Simulation summary

When As2 Ba1 Fe1 O8 [C2] is calculated with r2SCAN+U, the effective density of valence states at 300 K is 2.5e+20 per cm³, the distance to the next valence band of its spin is 0.15 eV and the distance to the valence top of the other spin is 0.03 eV.
We ran r2SCAN+U on CrGeRuO6 [P42nm] and found that its effective density of valence states at 300 K is 2.7e+20 per cm³, its distance to the next valence band of its spin is 0.00 eV and its distance to the valence top of the other spin is 0.15 eV.
When Tb2Co(SO4)2(TeO3)2 [P-1] is calculated with r2SCAN+U, the effective density of valence states at 300 K is 4.7e+20 per cm³, the distance to the next valence band of its spin is 0.07 eV and the distance to the valence top of the other spin is 0.05 eV.
We ran r2SCAN+U on Ba2 Cr1 Lu1 O6 [Fm-3m] and found that its effective density of valence states at 300 K is 6.3e+20 per cm³, its distance to the next valence band of its spin is 0.36 eV and its distance to the valence top of the other spin is 0.39 eV.
We ran r2SCAN+rVV10 on Cs2CdU3S8 [R3m] and found that its effective density of valence states at 300 K is 8.1e+20 per cm³, its distance to the next valence band of its spin is 0.00 eV and its distance to the valence top of the other spin is 1.57 eV.
When Al1 F6 Ga1 V1 [P312] is calculated with r2SCAN+U, the effective density of valence states at 300 K is 1.5e+21 per cm³, the distance to the next valence band of its spin is 0.00 eV and the distance to the valence top of the other spin is 2.46 eV.
We ran r2SCAN+U+rVV10 on ordered MnI<sub>1.5</sub>Br<sub>0.5</sub> [P3m1] and found that its effective density of valence states at 300 K is 1e+20 per cm³, its distance to the next valence band of its spin is 0.00 eV and its distance to the valence top of the other spin is 0.27 eV.
We ran r2SCAN+U on Ba1 Cr1 F6 Li1 [P2<sub>1</sub>/c] and found that its effective density of valence states at 300 K is 2.4e+21 per cm³, its distance to the next valence band of its spin is 0.00 eV and its distance to the valence top of the other spin is 2.22 eV.
We ran r2SCAN+U on Mn1 O12 Ti1 V4 [C2] and found that its effective density of valence states at 300 K is 2.7e+20 per cm³, its distance to the next valence band of its spin is 0.04 eV and its distance to the valence top of the other spin is 1.92 eV.
We ran DFT (r2SCAN) on Cs3 Ir2 O6 [R-3] and found that its effective density of valence states at 300 K is 7.7e+20 per cm³, its distance to the next valence band of its spin is 0.00 eV and its distance to the valence top of the other spin is 0.00 eV.
We ran DFT (r2SCAN) on Bi1 Ce1 Li2 S4 [P2/m] and found that its effective density of valence states at 300 K is 1.4e+21 per cm³, its distance to the next valence band of its spin is 1.41 eV and its distance to the valence top of the other spin is 1.42 eV.
When BaAgHgF6 [P1] is calculated with DFT (r2SCAN), the effective density of valence states at 300 K is 2.2e+21 per cm³, the distance to the next valence band of its spin is 0.69 eV and the distance to the valence top of the other spin is 0.48 eV.
When F5 O1 V2 [P1] is calculated with r2SCAN+U, the effective density of valence states at 300 K is 9.5e+20 per cm³, the distance to the next valence band of its spin is 0.02 eV and the distance to the valence top of the other spin is 0.05 eV.
We ran DFT (r2SCAN) on Ag1 Cr4 Ga1 Se8 [F-43m] and found that its effective density of valence states at 300 K is 2.1e+20 per cm³, its distance to the next valence band of its spin is 0.00 eV and its distance to the valence top of the other spin is 0.01 eV.
We ran r2SCAN+rVV10 on LiAlCr4Te8 [F-43m] and found that its effective density of valence states at 300 K is 4.5e+19 per cm³, its distance to the next valence band of its spin is 0.00 eV and its distance to the valence top of the other spin is 0.10 eV.
We ran DFT (r2SCAN) on F4 K2 O2 Pu1 [C2/m] and found that its effective density of valence states at 300 K is 2.3e+21 per cm³, its distance to the next valence band of its spin is 0.30 eV and its distance to the valence top of the other spin is 0.93 eV.
We ran r2SCAN+U on Co1 Cr1 Cu1 F6 [P-31c] and found that its effective density of valence states at 300 K is 1.9e+21 per cm³, its distance to the next valence band of its spin is 0.00 eV and its distance to the valence top of the other spin is 0.14 eV.
When lithium hexafluoromanganate(IV) [P-3m1] is calculated with r2SCAN+U, the effective density of valence states at 300 K is 2.3e+20 per cm³, the distance to the next valence band of its spin is 0.00 eV and the distance to the valence top of the other spin is 0.50 eV.
When Cr1 Na4 S8 Ti3 [R3m] is calculated with DFT (r2SCAN), the effective density of valence states at 300 K is 4.4e+20 per cm³, the distance to the next valence band of its spin is 0.00 eV and the distance to the valence top of the other spin is 1.27 eV.
When Ag1 Pu1 S3 Tl1 [Cmcm] is calculated with DFT (r2SCAN), the effective density of valence states at 300 K is 2.8e+19 per cm³, the distance to the next valence band of its spin is 0.05 eV and the distance to the valence top of the other spin is 0.15 eV.
We ran DFT (r2SCAN) on NaBa3NpO6 [R-3c] and found that its effective density of valence states at 300 K is 7.2e+20 per cm³, its distance to the next valence band of its spin is 0.00 eV and its distance to the valence top of the other spin is 2.20 eV.
When Ac2 Cs2 Se6 U1 [C2/m] is calculated with r2SCAN+rVV10, the effective density of valence states at 300 K is 3.7e+20 per cm³, the distance to the next valence band of its spin is 0.05 eV and the distance to the valence top of the other spin is 1.05 eV.
When Ba2Ru3O9(OH) [P212121] is calculated with DFT (r2SCAN), the effective density of valence states at 300 K is 7.8e+20 per cm³, the distance to the next valence band of its spin is 0.00 eV and the distance to the valence top of the other spin is 0.14 eV.
When Al1 Cu1 F6 Tl1 [C2] is calculated with DFT (r2SCAN), the effective density of valence states at 300 K is 1.3e+21 per cm³, the distance to the next valence band of its spin is 0.69 eV and the distance to the valence top of the other spin is 0.64 eV.